First-principles data

According to DFT-r2SCAN, Cd1 Ge1 Li2 O4 [I-42m, #121] has a cell volume of 183.4 Å³, a number of formula units Z of 2 and a volume per atom of 11.46 Å³. According to DFT (LDA), ordered InTe0.25Se0.25S0.5 [P3m1, #156] has a cell volume of 220.6 Å³ and a number of atoms in the cell of 8. According to PBE0+SOC, ordered CuGaSeTe0.5S0.5 [C2, #5] has a cell volume (16 atoms) of 360.4 Å³. At the r2SCAN+U+rVV10 level, Br2 Co1 O3 Sb2 [P-1, #2] shows a cell volume of 324.3 Å³, a number of formula units Z of 2 and a volume per atom of 20.27 Å³. At the DFT-r2SCAN level, Gd2Te4SO14 [P-1] shows a cell volume (42 atoms) of 619.9 Å³ and a volume per atom of 14.76 Å³. According to DFT-r2SCAN, Ni2 Si1 V1 [I4/mmm, #139] has a cell volume (8 atoms) of 90.96 Å³. According to DFT-r2SCAN, Si2 Ta1 [Fddd, #70] has a cell volume of 349.3 Å³ and a number of formula units Z of 8. According to EAM (force field), Co1 Fe8 Pt3 [P2/m, #10] has a cell volume (Z = 1) of 142.9 Å³ and a volume per atom of 11.91 Å³. At the DFT-HSE06 level, chalcopyrite AgAlS2 [I-42d] shows a cell volume of 342.7 Å³ and a number of atoms in the cell of 16. At the DFT-r2SCAN level, Pd1 Rh2 Sn1 [Fm-3m, #225] shows a cell volume of 247.8 Å³ and a number of formula units Z of 4. According to vdW-DF-cx, O1 Sn1 [Pbcm, #57] has a cell volume (Z = 4) of 142.2 Å³ and a volume per atom of 17.78 Å³. According to MS-B86bl, As2 Cu2 U1 [P-3m1, #164] has a cell volume of 90.99 Å³ and a number of formula units Z of 1. At the DFT-PBEsol level, Cl5 F1 Na2 Sn1 [Cm, #8] shows a cell volume of 424.0 Å³, a number of formula units Z of 2 and a volume per atom of 23.56 Å³. According to DFT-PBEsol, BaSnNb2O6 [P4/mmm] has a cell volume (Z = 1) of 133.0 Å³ and a volume per atom of 13.30 Å³. At the DFT-r2SCAN level, Ag1 Ga1 Te2 [I4/mcm, #140] shows a cell volume (16 atoms) of 427.8 Å³. According to r2SCAN+rVV10, O2 Ra1 S1 Si1 [P212121, #19] has a cell volume (Z = 4) of 426.4 Å³. According to PBE+D3(BJ), O1 Zn1 [P42/mnm, #136] has a cell volume (Z = 4) of 100.8 Å³. At the DFT-PBEsol level, Cu2 Mo1 Rh1 [P4/mmm, #123] shows a cell volume of 52.08 Å³ and a number of atoms in the cell of 4. At the AM05 level, Ba1 O3 Pb1 Sn1 [Cc, #9] shows a cell volume of 514.6 Å³ and a number of atoms in the cell of 24. According to vdW-DF2, Hf2SnC MAX phase has a cell volume of 149.0 Å³ and a number of atoms in the cell of 8. At the DFT-PBEsol level, BaGeP2 [I-42d] shows a cell volume of 404.3 Å³ and a number of formula units Z of 4. According to DFT-r2SCAN, Y2Ni3ZnSi4 [P-4m2] has a cell volume of 151.1 Å³ and a number of atoms in the cell of 10. At the DFT-r2SCAN level, Ag1 Ge1 Li2 [R-3m, #166] shows a cell volume (hexagonal axes, 48 atoms) of 729.1 Å³. According to BLYP, Ni1 O1 [I4/m, #87] has a cell volume of 182.5 Å³ and a number of formula units Z of 8. According to PET-OMAD-S (machine-learned potential), Ge11 Si1 [P3m1, #156] has a cell volume of 269.9 Å³, a number of formula units Z of 1 and a volume per atom of 22.49 Å³. According to r2SCAN+rVV10, Ir1 Se6 V2 [P-1, #2] has a cell volume of 375.3 Å³, a number of formula units Z of 2 and a volume per atom of 20.85 Å³. At the DFT-r2SCAN level, Ag2InAsS4 [Aem2] shows a cell volume (32 atoms) of 765.4 Å³ and a volume per atom of 23.92 Å³. According to r2SCANh, Sc16Mo7TeO48 [Fmmm] has a cell volume of 3341 Å³ and a number of atoms in the cell of 288. According to OFR2, Au2 In1 Sb2 Sn1 [R3m, #160] (remark: doubtful: it relaxed to a cell whose proportions differ from the given one's by over 8%) has a cell volume (hexagonal axes) of 453.9 Å³ and a number of formula units Z of 3. According to SevenNet-l3i5 (machine-learned potential), Ge2 Si1 Sn1 [P-4m2, #115] has a cell volume of 100.8 Å³ and a number of formula units Z of 1. At the DFT-PBEsol level, brannerite-type MgV2O6 [C2/m, #12] shows a cell volume of 198.4 Å³, a number of formula units Z of 2 and a volume per atom of 11.02 Å³. According to DFT-r2SCAN, Al3 C3 U1 [P63/mmc, #194] has a cell volume (14 atoms) of 175.3 Å³.